Computed values

formula & space group & functional & result \\
\hline
rock-salt titanium(IV) carbide & - & optB88-vdW & volume of the unit cell (Z = 4) 81.65 Å³; volume per atom 10.21 Å³ \\
Cs2InCrCl6 & Fm-3m & r2SCAN+U+rVV10 & volume of the unit cell 1166 Å³; number of formula units Z 4; volume per atom 29.14 Å³ \\
Al$_{4}$ZrTi$_{2}$O$_{12}$ & R-3, #148 & HSE06 & volume of the conventional unit cell (hexagonal axes, Z = 3) 553.3 Å³ \\
In$_{5}$AlN$_{2}$Sb$_{4}$ & Pm, #6 & PBE+D3 & unit-cell volume 322.0 Å³; number of formula units Z 1; volume per atom 26.83 Å³ \\
Cu$_{12}$GaSi$_{3}$ & P4/mmm, #123 & r²SCAN & cell volume V (16 atoms) 188.0 Å³ \\
Ru2Co3 & C2/m & PBEsol & conventional cell volume (Z = 2) 118.0 Å³; volume per atom 11.80 Å³ \\
BaPbHfZrO$_{6}$ & Cm, #8 & MACE-MPA-0+D3(BJ) (machine-learned potential) & unit-cell volume (20 atoms) 291.4 Å³ \\
La4GeS3 & I4/mmm & r2SCAN+rVV10 & volume of the conventional unit cell 426.2 Å³; number of atoms in the cell 16 \\
Pb$_{3}$CdTe$_{4}$ & Imma, #74 & PET-OMat-S (machine-learned potential) & volume of the unit cell 1085 Å³; number of formula units Z 4 \\
Hf$_{2}$SnGeO$_{8}$ & Immm, #71 & PBE & unit cell volume 288.7 Å³; number of atoms in the cell 24 \\
hafnium tin carbide MAX phase & - & PBEsol & conventional cell volume 135.6 Å³; number of atoms in the cell 8; volume per atom 16.95 Å³ \\
Zr$_{5}$TaGe$_{4}$ & P4/m, #83 & r²SCAN & volume of the conventional unit cell 189.3 Å³; number of formula units Z 1 \\